AuBa4Sr2 in C2/m by r2SCAN → elastic stiffness C44 8.9 GPa, elastic stiffness C55 10.0 GPa, elastic stiffness C66 7.1 GPa, elastic stiffness C15 -1.1 GPa, elastic stiffness C25 0.0 GPa, elastic stiffness C35 2.4 GPa
cubic strontium difluoride by LDA → high-frequency dielectric constant 2.33; vs experiment: electronic permittivity = 2.08 (square of refractive index, labelled sodium D line)
Al5As2NSb2 in Cm by MS-B86bl → R at 589 nm 29.92 %, n(589 nm) 3.383, imaginary refractive index (589 nm) 0.311, n(193 nm) 1.221, imaginary refractive index (193 nm) 2.446
C14H14Cl2Sn in C2/c by HSE06 → theoretical smallest direct band-gap energy Eg,dir 3.89 eV, theoretical band gap in the presence of spin-orbit coupling 3.74 eV, theoretical Eg^dir (with SOC) 3.90 eV
La2ZrAu3Al4 in P-4m2 by r2SCAN → reflectance at a wavelength of 450 nm 49 %, reflectance at a wavelength of 550 nm 51 %, reflectance at a wavelength of 633 nm 57 %, reflectance at a wavelength of 650 nm 57 %
Sc3IrO in Pm-3m, 193Ir Mössbauer spectrum by r2SCAN → Ir isomer shift δ (vs. Ir metal) 1.16 mm/s, Ir quadrupole splitting 0.00 mm/s
Fr2Cu3CoF12 in C2/m by r²SCAN+U → ΔEf -2.23 eV atom⁻¹
O7Ta2Ti in P-1, elements: metals by HSE06 → lowest formation energy of an AB + BA antisite defect pair -0.19 eV
AuHfZn in P-6m2 by r2SCAN → resistivity × MFP, worst axis 17.9 ×10⁻¹⁶ Ω m²
Ba2Si5N8 in Pmn21 by r2SCAN → strongest infrared line wavenumber 771 cm-1, integrated IR intensity (strongest peak) 3030 km/mol, infrared intensity sum 18901 km/mol, wavenumber of the highest-lying longitudinal polar phonon 1169 cm-1
AlCaH24Ir2ReY4 in R3m by HSE06 → theoretical energy band gap 2.91 eV
Ag2AlBO4 in I-4, (100) surface, 12.0 Å film by LDA → surface EA 4.97 eV
Au2HoSi2 in I4/mmm by r2SCAN → bare Drude plasma energy 5.04 eV, minimum Drude plasma frequency over polarization directions 4.96 eV, lowest-energy plasmon 15.49 eV, fraction of incident sunlight absorbed by an opaque specimen 45 %, luminous transmittance T_lum for a 10 nm thin film 24 %, spectral width of the hyperbolic regime 0.00 eV
α-Al2O3 in R-3c, F on O's site next to Ge on Al's site by PBE0 (remark: some electrons of F_O–Ge_Al(-3) may be the host's own) → metastable triple acceptor level (3-/2-) above Ev 7.72 eV
In0.125Al0.625Ga0.25N/GaN heterojunction, pseudomorphic on GaN(0001) by HSE06+SOC → conduction band step from In0.125Al0.625Ga0.25N to GaN -0.333 eV, theoretical band gap Eg of In0.125Al0.625Ga0.25N 3.82 eV, theoretical band gap Eg of GaN 3.22 eV
AgBr2 in C2/m by r²SCAN+rVV10 → bulk modulus B 24 GPa
ordered Ga0.75Al0.25P in P-43m, (100) face, top layer half a plane of Ga, then 2 P by r2SCAN → Δz of surface Ga (positive away from the slab center) -1.09 Å
ordered Cd0.5Zn0.5Se in I-42d, Se on the Zn site by r²SCAN+rVV10 with HSE06 band edges → number of unpaired spins in charge state +2 0.00, number of unpaired spins in charge state +1 1, number of unpaired spins in charge state 0 0.00, number of unpaired spins in charge state -1 1, number of unpaired spins in charge state -2 0.00
PdSc2Si3 in Fmmm by r2SCAN → real part of the dielectric function at 633 nm 6.8, imaginary permittivity ε″ at 633 nm 22
HfO12Pb4Ti3 in R3m by HSE06 → average volume per atom 13.0 Å³/atom
Al2Pd4Ti3 in C2/m by r2SCAN → bulk modulus B 157 GPa
chalcopyrite magnesium silicon arsenide, As on the Si site by r²SCAN with HSE06 band edges → donor level (0/+) above Ev 1.19 eV, donor ionization energy (0/+) 0.62 eV, acceptor ionization energy (-/0) 1.62 eV, acceptor level (-/0) below Ec 0.19 eV
Ir2HfGa in I4/mmm by r2SCAN → reflectance at a wavelength of 450 nm 50 %, reflectance at a wavelength of 550 nm 44 %, reflectance at a wavelength of 633 nm 54 %, reflectance at a wavelength of 650 nm 56 %
Ba2N4NaTc in Pmmn by HSE06 → theoretical energy band gap 2.25 eV